Simulation summary

With PET-OMAD-S (machine-learned potential), we obtain for Ge3SnO8 (Pmmm) a lowest zone-centre optic mode frequency (negative when imaginary) of 78.91 cm^-1, a mean coefficient of linear thermal expansion at T = 300 K of 5.640 ppm/K, an overall Grueneisen parameter (T = 300 K) of 1.187, a C$_P$(T = 300 K) of 217.2 J/(mol K) and an entropy (298.15 K) of 194.0 J/(mol K).
With r2SCAN, we obtain for RhFeLa$_2$Si$_4$ (Amm2) an E_above_hull of 35 meV per atom, a cohesive energy E$_c$ of 5.36 eV per atom, a density of states at the Fermi level of 0.63 per eV per atom, a γ$_{bare}$ of 11.92 mJ/(mol K²) and a ρ of 6.03 g cm⁻³.
Calculations on C12H24Cl2CuMn2N4O8 (P-1) with r2SCAN+rVV10 yield a heat capacity C$_v$ at 50 K of 138 J/(mol K), a heat capacity C$_v$ at 100 K of 260 J/(mol K), a heat capacity C$_v$ at 200 K of 413 J/(mol K), a heat capacity C$_v$ at 298 K of 535 J/(mol K), a heat capacity C$_v$ at 600 K of 827 J/(mol K) and a heat capacity C$_v$ at 1000 K of 1028 J/(mol K).
With r2SCAN+rVV10, we obtain for GeTe$_3$ (Pmm2) an E_above_hull of 93 meV per atom, a cohesive energy E$_c$ of 2.83 eV per atom, a density of states at the Fermi level of 0.35 per eV per atom, a γ$_{bare}$ of 3.28 mJ/(mol K²), a ρ of 6.29 g cm⁻³ and a formation energy with SOC of 0.062 eV per atom.
Calculations on Sc$_7$Au$_8$MnS$_{16}$ (C2/m) with r2SCAN, harmonic, at constant volume yield a C$_V$(298 K) from r2SCAN harmonic phonons of 723 J/(mol K).
Calculations on VPt3Zn2 (P4/mmm) with PBEsol+DMFT yield an electronic specific heat coefficient of 9.678 mJ/(mol K²).
With r2SCAN, we obtain for Ga$_7$InN$_8$ (Cm) a heat capacity C$_v$ at 50 K of 34 J/(mol K), a heat capacity C$_v$ at 100 K of 109 J/(mol K), a heat capacity C$_v$ at 200 K of 216 J/(mol K), a heat capacity C$_v$ at 298 K of 285 J/(mol K), a heat capacity C$_v$ at 600 K of 362 J/(mol K) and a heat capacity C$_v$ at 1000 K of 386 J/(mol K).
Calculations on In$_2$AuCuTe$_4$ (I$\bar{4}$2m) with r2SCAN+rVV10 yield an E_above_hull of 25 meV per atom, a cohesive energy E$_c$ of 3.19 eV per atom, a density of states at the Fermi level of 0.002 per eV per atom, a γ$_{bare}$ of 0.048 mJ/(mol K²), a ρ of 6.65 g cm⁻³ and a formation energy with SOC of -0.277 eV per atom.
With r2SCAN, we obtain for KO<sub>7</sub>Pu<sub>2</sub>Rb<sub>2</sub> (I4/mmm) an E_above_hull of 51 meV per atom, a cohesive energy E$_c$ of 4.95 eV per atom, a density of states at the Fermi level of 0.25 per eV per atom, a γ$_{bare}$ of 7.2 mJ/(mol K²), a ρ of 6.53 g cm⁻³ and a formation energy with SOC of -2.623 eV per atom.
Calculations on CuPF$_7$ (Imma) with r2SCAN yield a phonon contribution to the entropy (T = 50 K) of 27.9 J/(mol K), a phonon contribution to the entropy (T = 100 K) of 66.6 J/(mol K), a phonon contribution to the entropy (T = 200 K) of 135.9 J/(mol K), a phonon contribution to the entropy (T = 298 K) of 194.4 J/(mol K), a phonon contribution to the entropy (T = 600 K) of 324.9 J/(mol K) and a phonon contribution to the entropy (T = 1000 K) of 432.9 J/(mol K).
Calculations on Ga$_5$Co$_2$Y$_4$ (P2/m) with r2SCAN yield an E_above_hull of 189 meV per atom, a cohesive energy E$_c$ of 4.09 eV per atom, a density of states at the Fermi level of 0.57 per eV per atom, a γ$_{bare}$ of 14.7 mJ/(mol K²) and a ρ of 6.11 g cm⁻³.
With PBEsol+DMFT, we obtain for Ta$_2$V (I4/mmm) an electronic specific heat coefficient of 12.606 mJ/(mol K²).
With PBEsol+DMFT, we obtain for Ni5AuSn6 (R-3) (-2.25% biaxial strain in the (0001) plane, other dimensions held) an electronic specific heat coefficient of 14.58 mJ/(mol K²).
Calculations on Ag2MnGeTe4 (I-42m) with r2SCAN+rVV10 yield a heat capacity C$_v$ at 50 K of 98.4 J/(mol K), a heat capacity C$_v$ at 100 K of 155.2 J/(mol K), a heat capacity C$_v$ at 200 K of 186.4 J/(mol K), a heat capacity C$_v$ at 298 K of 193.6 J/(mol K), a heat capacity C$_v$ at 600 K of 197.6 J/(mol K) and a heat capacity C$_v$ at 1000 K of 199.2 J/(mol K).
Calculations on SnPdPt$_2$ (P4/mmm) with r2SCAN yield an E_above_hull of 0.0 meV per atom, a cohesive energy E$_c$ of 5.13 eV per atom, a density of states at the Fermi level of 0.20 per eV per atom, a γ$_{bare}$ of 1.84 mJ/(mol K²), a ρ of 15.79 g cm⁻³ and a formation energy with SOC of -0.417 eV per atom.
With r2SCAN, we obtain for Zn$_2$Au$_2$Mg$_3$ (Cmmm) an E_above_hull of 74 meV per atom, a cohesive energy E$_c$ of 2.48 eV per atom, a density of states at the Fermi level of 0.28 per eV per atom, a γ$_{bare}$ of 4.55 mJ/(mol K²), a ρ of 8.28 g cm⁻³ and a formation energy with SOC of -0.355 eV per atom.
With r2SCAN+U, we obtain for Li2NiW2O8 (P-1) a phonon contribution to the entropy (T = 50 K) of 12 J/(mol K), a phonon contribution to the entropy (T = 100 K) of 48 J/(mol K), a phonon contribution to the entropy (T = 200 K) of 140 J/(mol K), a phonon contribution to the entropy (T = 298 K) of 225 J/(mol K), a phonon contribution to the entropy (T = 600 K) of 413 J/(mol K) and a phonon contribution to the entropy (T = 1000 K) of 569 J/(mol K).
Calculations on aluminum hafnium niobium oxide glass (Al$_{0.68}$Hf$_{0.2}$Nb$_{0.12}$O$_{1.72}$) with r2SCAN+rVV10 (remark: a learned potential made the glass) yield a vibrational entropy at 300 K of 1.84 k_B per atom and an energy of zero-point motion of 83.3 meV per atom.
With PBEsol+DMFT, we obtain for Ni$_2$PdPt (Cmmm) an electronic specific heat coefficient of 36.704 mJ/(mol K²).
Calculations on H-Si-N-O glass (30 at.% Si, 14 at.% N and 10 at.% O, balance H, density 1.978 g/cm³) with r2SCAN+rVV10 (remark: a learned potential made the glass) yield a vibrational entropy at 300 K of 1.27 k_B per atom and an energy of zero-point motion of 158 meV per atom.
Calculations on TiTaMo2Ge2 (P4mm) with PBEsol+DMFT yield an electronic specific heat coefficient of 11.190 mJ/(mol K²).
With r2SCAN, we obtain for Al$_3$PdSc$_2$ (R$\bar{3}$m) an E_above_hull of 0.0 meV per atom, a cohesive energy E$_c$ of 4.56 eV per atom, a density of states at the Fermi level of 0.63 per eV per atom, a γ$_{bare}$ of 8.94 mJ/(mol K²) and a ρ of 4.40 g cm⁻³.
Calculations on ZnLa$_2$BaO$_5$ (I4/mcm) with r2SCAN yield a heat capacity C$_v$ at 50 K of 48.6 J/(mol K), a heat capacity C$_v$ at 100 K of 110.7 J/(mol K), a heat capacity C$_v$ at 200 K of 171.0 J/(mol K), a heat capacity C$_v$ at 298 K of 194.4 J/(mol K), a heat capacity C$_v$ at 600 K of 216.0 J/(mol K) and a heat capacity C$_v$ at 1000 K of 221.4 J/(mol K).
With r2SCAN+rVV10, we obtain for amorphous Zn62Ge30In8 oxide (remark: a learned potential made the glass) a vibrational entropy at 300 K of 2.63 k_B per atom and an energy of zero-point motion of 65.9 meV per atom.